{"compound": "cubic CdS(100)/tetragonal MgSiAs2(001) stack, fit 2", "method": "r2SCAN+rVV10 with dielectric-dependent hybrid r2SCAN band edges", "remark": "not checked against measurements", "valence offset (film less substrate) [eV]": -1.07, "conduction offset (film less substrate) [eV]": -0.44}
{"compound": "rock-salt MgO(100)/orthorhombic Zn2SnO4(001) [spinel (100)] stack, fit 2", "method": "r2SCAN+rVV10 with HSE06 band edges", "valence offset (film less substrate) [eV]": 0.0740, "conduction offset (film less substrate) [eV]": 3.95}
{"compound": "cubic GaAs(111)B/hexagonal CdS(0001)A stack, fit 2", "method": "r2SCAN+rVV10 with HSE06 band edges", "valence offset (film less substrate) [eV]": 1.65, "conduction offset (film less substrate) [eV]": 0.769}
{"compound": "F-43m BAs(111)B on P63/mmc InGaO3(10-10), fit 2", "method": "r2SCAN+rVV10 with HSE06 band edges", "valence offset (film less substrate) [eV]": 3.47, "conduction offset (film less substrate) [eV]": 1.93}
{"compound": "tetragonal ZnSnAs2(101)/tetragonal ZnSnP2(101) stack, fit 3", "method": "r2SCAN+rVV10 with HSE06 band edges", "remark": "not checked against measurements", "valence offset (film less substrate) [eV]": 0.46, "conduction offset (film less substrate) [eV]": -0.61}
{"compound": "cubic InSb(110)/cubic SrN2O6(110) stack", "method": "r2SCAN+rVV10 with HSE06 band edges", "valence offset (film less substrate) [eV]": 4.78, "conduction offset (film less substrate) [eV]": -0.912}
{"compound": "monoclinic Y2MoO6(100)/tetragonal SrMoO4(001) stack", "method": "r2SCAN+rVV10 with HSE06 band edges", "valence offset (film less substrate) [eV]": 1.27, "conduction offset (film less substrate) [eV]": -0.58}
{"compound": "tetragonal Ba2HfS4(110)/orthorhombic MgB7(011) stack", "method": "r2SCAN+rVV10 with HSE06 band edges", "valence offset (film less substrate) [eV]": -1.19, "conduction offset (film less substrate) [eV]": -1.72}